Calculated properties

PBEsol gives GeNi$_{2}$Si (P2$_{1}$/m) a conventional cell volume of 99.83 Å³ and a number of formula units Z of 2.
PBEsol gives AgHg2LuSe2S2 (Cm) a conventional cell volume (16 atoms) of 419.4 Å³.
PBEsol gives NbSb$_{2}$Ti$_{5}$ (P$\bar{4}$m2) a conventional cell volume (Z = 1) of 137.5 Å³.
PBEsol predicts that Si$_{2}$Sn (P$\bar{3}$m1) has a conventional cell volume (6 atoms) of 147.1 Å³.
r²SCAN+rVV10 predicts that Ba2Sr2Bi2S (I4/mmm) has a conventional cell volume of 556.4 Å³, a number of atoms in the cell of 14 and a volume per atom of 39.74 Å³.
rev-vdW-DF2 predicts that Ta$_{6}$Te$_{5}$ (Cmcm) has a conventional cell volume of 1203 Å³, a number of formula units Z of 4 and a volume per atom of 27.34 Å³.
LDA gives AgCuMg (Imma) a conventional cell volume of 188.3 Å³, a number of atoms in the cell of 12 and a volume per atom of 15.69 Å³.
r²SCAN+rVV10 gives Ra2Cu4AsP3 (Amm2) a conventional cell volume of 406.6 Å³, a number of atoms in the cell of 20 and a volume per atom of 20.33 Å³.
r2SCAN gives B$_{2}$O$_{6}$PbTi (R$\bar{3}$) a conventional cell volume (hexagonal axes, 30 atoms) of 342.3 Å³.
PBE predicts that MoN$_{2}$Nb (P$\bar{6}$m2) has a conventional cell volume of 42.26 Å³ and a number of atoms in the cell of 4.
r2SCAN predicts that Mn5VO8 (F-43m) has a conventional cell volume of 614.3 Å³ and a number of formula units Z of 4.
PBEsol gives Al$_{2}$InMgZn (I4mm) a conventional cell volume (10 atoms) of 198.3 Å³.
r2SCAN gives NaLiO6 (I-42d) a conventional cell volume of 386.6 Å³, a number of formula units Z of 4 and a volume per atom of 12.08 Å³.
r2SCAN gives α-ThSi2-type lanthanum disilicide (I4$_{1}$/amd) a conventional cell volume of 262.3 Å³, a number of atoms in the cell of 12 and a volume per atom of 21.86 Å³.
SevenNet-l3i5 (machine-learned potential) predicts that AlLiO$_{6}$Zr$_{2}$ (Pmm2) has a conventional cell volume of 133.3 Å³ and a number of formula units Z of 1.
PW91 gives La$_{4}$O$_{2}$S$_{2}$Se$_{3}$ (Amm2) a conventional cell volume of 567.2 Å³ and a number of atoms in the cell of 22.
PET-OMAD-S (machine-learned potential) predicts that Cd$_{2}$HgS$_{2}$Se (I$\bar{4}$m2) has a conventional cell volume (12 atoms) of 312.1 Å³.
WC predicts that HgMgP$_{4}$Si$_{2}$ (I$\bar{4}$) has a conventional cell volume of 337.5 Å³ and a number of atoms in the cell of 16.
r2SCAN predicts that KNbSe$_{4}$Tl$_{2}$ (I$\bar{4}$2m) has a conventional cell volume of 508.6 Å³ and a number of atoms in the cell of 16.
r²SCAN+U predicts that Er2CuS2O14Te2 (P-1) has a conventional cell volume (Z = 1) of 275.3 Å³ and a volume per atom of 13.11 Å³.
r2SCAN predicts that Zr3AlC (Cmcm) has a conventional cell volume of 364.0 Å³ and a number of formula units Z of 4.
r2SCAN predicts that As$_{3}$CuO$_{8}$ (C2/m) (remark: doubtful: two programs disagree under PBEsol) has a conventional cell volume (24 atoms) of 316.1 Å³.
r2SCAN gives Ba$_{8}$O$_{9}$ (R$\bar{3}$m) a conventional cell volume (hexagonal axes) of 1066 Å³ and a number of formula units Z of 3.
r2SCAN predicts that CaCsRbSi$_{4}$ (P2$_{1}$/m) has a conventional cell volume of 433.9 Å³, a number of atoms in the cell of 14 and a volume per atom of 30.99 Å³.
HSE06+D3 gives HgCl (R3m) a conventional cell volume (hexagonal axes) of 324.0 Å³ and a number of atoms in the cell of 12.
PBE+U predicts that EuGe$_{2}$NiPt$_{2}$ (P6$_{3}$/mmc) has a conventional cell volume (12 atoms) of 224.6 Å³.
r2SCAN predicts that Ga4P3Sb (Cm) has a conventional cell volume of 355.1 Å³ and a number of atoms in the cell of 16.
r2SCAN gives Pb$_{2}$S$_{4}$SnZn (Pm) a conventional cell volume (Z = 1) of 225.2 Å³.
LDA gives LuInP2O8 (I-4m2) a conventional cell volume of 263.0 Å³ and a number of atoms in the cell of 24.
PBEsol predicts that AgBaLaTeO6 (F-43m) has a conventional cell volume (Z = 4) of 574.1 Å³.
PET-MAD-S 1.6 (machine-learned potential) gives Cs2KIrH6 (Fm-3m) a conventional cell volume of 702.8 Å³ and a number of formula units Z of 4.
PET-OMAD-S (machine-learned potential) predicts that Ca2Zn3 (Immm) has a conventional cell volume (10 atoms) of 217.3 Å³.